Simulation summary

Q: What does r²SCAN give for the (001) surface of Sc-Ag compound ScAg₂ [I4/mmm, tetragonal] (Ag-terminated, with Sc beneath)?
A: The outer atoms move out from slab middle (Ag) is 0.03 Å.

Q: What does r²SCAN give for the (001) copper iron tin sulfide surface [P4̄2m, tetragonal] (terminated by half a layer of Cu, with 2 S beneath)?
A: The tensile surface stress averaged over directions is -0.1 N/m.

Q: What does r²SCAN give for the Sc-Ni-Zn compound Sc₂Ni₂Zn₃ [C2/m, monoclinic]?
A: The quadrupole coupling size (Ni) is 15.9 MHz and the highest NQR line (Ni) is 8.00 MHz.

Q: What does r²SCAN+U give for Y2NiRhO6 [C2/m]?
A: The electron density of states mass is 5.9 m_e, the effective density of conduction states at 300 K is 3.6e+20 per cm³, the distance to the next conduction band of its spin is 2.02 eV, the hole mass is 4.7 m_e, the hole density of states mass is 4.3 m_e and the effective density of valence states at 300 K is 2.2e+20 per cm³.

Task: estimate the r²SCAN result for Zr₄SbAsP₂ [P6̄m2, hexagonal].
Answer: unscreened plasma energy of free electrons 2.54 eV, least unscreened plasma energy over polarisations 1.85 eV, lowest plasmon 18.26 eV, sunlight absorbed by an opaque piece 47 %, daylight through a 10 nm film 26 % and width of hyperbolic range 0.00 eV

Task: estimate the r²SCAN result for MoB4 [P63/mmc].
Answer: magnetic moment 0.0 μB per atom

Task: estimate the r²SCAN+rVV10 result for the hexagonal Zr(101̄0)/orthorhombic Ir₂Si(001) interface.
Answer: work of separation 5.71 J/m², shortest distance across 2.54 Å and contact potential -1.22 eV

Task: estimate the HSE06 + spin-orbit coupling result for holes in HgGeTe [P3m1, trigonal].
Answer: Seebeck coefficient at 300 K (doping 1e+18 per cm³) -6 μV/K, Seebeck coefficient at 300 K (doping 1e+19 per cm³) -6 μV/K, Seebeck coefficient at 300 K (doping 1e+20 per cm³) -6 μV/K and Seebeck coefficient at 300 K (doping 1e+21 per cm³) -5 μV/K

Q: What does PBEsol give for ScGaAlN3 [I4mm] (at 7.5 GPa) (remark: without LO-TO splitting)?
A: The highest zone-center phonon is 736 cm⁻¹.

Q: What does r²SCAN give for barium orthotellurate [Fm3̄m, cubic]?
A: The theoretical least direct gap with spin-orbit coupling is 4.43 eV.

Q: What does r²SCAN+rVV10 shifted to the HSE06 gap give for potassium lithium neptunium selenide (K₃LiNp₂Se₆) [C2/m, monoclinic]?
A: The refractive index at 589 nm (perpendicular to the ab plane) is 2.29, the refractive index at 589 nm (at 25° from b) is 2.56 and the refractive index at 589 nm (at 25° from a) is 2.59.

Task: estimate the HSE06+D3 result for a sheet of zirconium(IV) sulfide [R3̄m, rhombohedral] (1-layer).
Answer: surface electron affinity 5.1 eV